Formula; Space group; Case; Theory; Result; measured
In7Ag5Ba; Imm2, #44; -; r²SCAN; "energy above the convex hull 26 meV per atom; cohesive energy (E_coh) 2.76 eV atom⁻¹; total DOS at the Fermi energy 0.30 per eV per atom; band value of the electronic specific heat coefficient 9.4 mJ/(mol K²); density 8.31 g/cc"; -
Co2Mg4YSr; Amm2, #38; constrained to the SrYMg4Pt2 lattice; PBEsol+DMFT; Sommerfeld coefficient 28.160 mJ/(mol K²); -
Ga3Zn2Mg8; Cmmm, #65; -; r²SCAN; "energy above the convex hull 104 meV per atom; cohesive energy (E_coh) 1.98 eV atom⁻¹; total DOS at the Fermi energy 0.38 per eV per atom; band value of the electronic specific heat coefficient 11.6 mJ/(mol K²); density 3.25 g/cc"; -
GaAu3Sb; P21/m, #11; -; r²SCAN; "energy above the convex hull 79 meV per atom; cohesive energy (E_coh) 3.16 eV atom⁻¹; total DOS at the Fermi energy 0.31 per eV per atom; band value of the electronic specific heat coefficient 3.65 mJ/(mol K²); density 11.2 g/cc; E_form (SOC) -0.037 eV atom⁻¹"; -
Nb3CSe3; P21/m, #11; -; r²SCAN; "energy above the convex hull 34 meV per atom; cohesive energy (E_coh) 5.83 eV atom⁻¹; total DOS at the Fermi energy 0.34 per eV per atom; band value of the electronic specific heat coefficient 5.60 mJ/(mol K²); density 6.94 g/cc"; -
AmPd2; Fd-3m; -; r²SCAN; "cohesive energy (E_coh) 4.21 eV atom⁻¹; total DOS at the Fermi energy 0.72 per eV per atom; band value of the electronic specific heat coefficient 5.10 mJ/(mol K²); density 13.09 g/cc; E_form (SOC) -0.723 eV atom⁻¹"; -
NpTl2KCl8; P2/m, #10; -; r2SCAN+rVV10; "energy above the convex hull 112 meV per atom; cohesive energy (E_coh) 3.45 eV atom⁻¹; total DOS at the Fermi energy 0.09 per eV per atom; band value of the electronic specific heat coefficient 2.5 mJ/(mol K²); density 4.12 g/cc; E_form (SOC) -1.668 eV atom⁻¹"; -
Co3SmB2; P6/mmm, #191; -; PBEsol+DMFT; Sommerfeld coefficient 9.714 mJ/(mol K²); -
LaMn4S8; R-3m; -; r²SCAN; "energy above the convex hull 85 meV per atom; cohesive energy (E_coh) 4.23 eV atom⁻¹; total DOS at the Fermi energy 0.51 per eV per atom; band value of the electronic specific heat coefficient 15.5 mJ/(mol K²); density 3.51 g/cc"; -
SnSiCo6Ge4; P6/mmm, #191; -; PBEsol+DMFT; Sommerfeld coefficient 10.67 mJ/(mol K²); -
RuTa3; P4/mmm, #123; -1.5% isotropic strain within the (001) plane; PBEsol+DMFT; Sommerfeld coefficient 3.808 mJ/(mol K²); -
MoLi2Ag2O4; C2/m, #12; constrained to the Na2Li2MoO4 lattice; PBEsol+DMFT; Sommerfeld coefficient 47.367 mJ/(mol K²); -
Np5CeP6; C2/m, #12; -; r²SCAN; "energy above the convex hull 0.0 meV per atom; cohesive energy (E_coh) 5.43 eV atom⁻¹; total DOS at the Fermi energy 0.41 per eV per atom; band value of the electronic specific heat coefficient 11.4 mJ/(mol K²); density 8.59 g/cc"; -
SnPd6Ti5; Immm, #71; -; r²SCAN; "energy above the convex hull 45 meV per atom; cohesive energy (E_coh) 4.83 eV atom⁻¹; total DOS at the Fermi energy 0.72 per eV per atom; band value of the electronic specific heat coefficient 20.4 mJ/(mol K²); density 8.70 g/cc; E_form (SOC) -0.553 eV atom⁻¹"; -
RhLaCa2Sr; P4/mmm, #123; -; PBEsol+DMFT; Sommerfeld coefficient 9.535 mJ/(mol K²); -
BiFePtO6; P-31c; -; r2SCAN+U; "energy above the convex hull 74 meV per atom; total DOS at the Fermi energy 0.07 per eV per atom; band value of the electronic specific heat coefficient 1.53 mJ/(mol K²); density 8.75 g/cc; E_form (SOC) -1.043 eV atom⁻¹"; -
Ag3PO4 (silver(I) phosphate); P-3m1, #164; -; r2SCAN, harmonic; "r2SCAN first phonon gap ω_top/ω_bottom (no gap = 1) 1.05; zero-point energy (ZPE) calculated with r2SCAN 63.8 meV per atom; r2SCAN phonon entropy Sph(298 K) 230.4 J/(mol K)"; Ag3PO4 (cubic, P-43n): standard entropy = 258 J/(mol K) (298 K)
Cu6Sn5 alloyed with Co at 1 of 12 Cu positions and Sb at 4 of 10 Sn positions; -; -; r²SCAN; "volume change relative to the constituent elements -8.87 %; formation enthalpy -0.0117 eV/atom; energy relative to competing phases 0.044 eV/atom"; -
GaNiV; I4mm, #107; (110) face, t_film = 7.5 Å; PBEsol+DMFT; Sommerfeld coefficient 12.918 mJ/(mol K²); -
InCo2Y6; Immm, #71; -; r²SCAN; "energy above the convex hull 13 meV per atom; cohesive energy (E_coh) 4.29 eV atom⁻¹; total DOS at the Fermi energy 0.67 per eV per atom; band value of the electronic specific heat coefficient 14.13 mJ/(mol K²); density 5.47 g/cc"; -
Au2CoSc3; P4/mmm, #123; -; PBEsol+DMFT; Sommerfeld coefficient 11.532 mJ/(mol K²); -
BaInP; Pnma; -; r2SCAN+rVV10; "energy above the convex hull 0.0 meV per atom; cohesive energy (E_coh) 3.77 eV atom⁻¹; total DOS at the Fermi energy 0.06 per eV per atom; band value of the electronic specific heat coefficient 0.39 mJ/(mol K²); density 5.24 g/cc"; -
ZnNiTi2; Pmma, #51; -; r²SCAN; "energy above the convex hull 41 meV per atom; cohesive energy (E_coh) 4.16 eV atom⁻¹; total DOS at the Fermi energy 0.60 per eV per atom; band value of the electronic specific heat coefficient 5.64 mJ/(mol K²); density 6.32 g/cc"; -
AlMn5Ta2B2; P4/mbm, #127; -; r²SCAN; "energy above the convex hull 84 meV per atom; cohesive energy (E_coh) 5.15 eV atom⁻¹; total DOS at the Fermi energy 0.37 per eV per atom; band value of the electronic specific heat coefficient 8.8 mJ/(mol K²); density 9.78 g/cc; E_form (SOC) -0.347 eV atom⁻¹"; -
Cr5W; Cmmm, #65; -; PBEsol+DMFT; Sommerfeld coefficient 15.174 mJ/(mol K²); -
RhTi2Ge2; P4/mbm, #127; -; r²SCAN; "energy above the convex hull 49 meV per atom; cohesive energy (E_coh) 5.23 eV atom⁻¹; total DOS at the Fermi energy 0.52 per eV per atom; band value of the electronic specific heat coefficient 6.15 mJ/(mol K²); density 7.38 g/cc"; -
CaNiPd3O8; R-3m; -; r2SCAN+U; "vib. entropy (50 K) 13 J/(mol K); vib. entropy (100 K) 47 J/(mol K); vib. entropy (200 K) 133 J/(mol K); vib. entropy (298 K) 217 J/(mol K); vib. entropy (600 K) 408 J/(mol K); vib. entropy (1000 K) 566 J/(mol K)"; -
L10 PtV; -; -; PBEsol+DMFT; Sommerfeld coefficient 4.466 mJ/(mol K²); -
FeGe2; I4/mcm; +3% shear strain between [110] and [001]; PBEsol+DMFT; Sommerfeld coefficient 25.824 mJ/(mol K²); -
Mg2Ni3Ga4; Fmmm; -; r²SCAN; "energy above the convex hull 84 meV per atom; cohesive energy (E_coh) 3.49 eV atom⁻¹; total DOS at the Fermi energy 0.51 per eV per atom; band value of the electronic specific heat coefficient 10.80 mJ/(mol K²); density 6.33 g/cc"; -
Be2CaP2; P-3m1, #164; -; r²SCAN; entropy (298.15 K) 92.85 J/(mol K); -
Al6InCu6; Immm, #71; -; r²SCAN; "energy above the convex hull 94 meV per atom; cohesive energy (E_coh) 3.77 eV atom⁻¹; total DOS at the Fermi energy 0.35 per eV per atom; band value of the electronic specific heat coefficient 10.8 mJ/(mol K²); density 5.90 g/cc"; -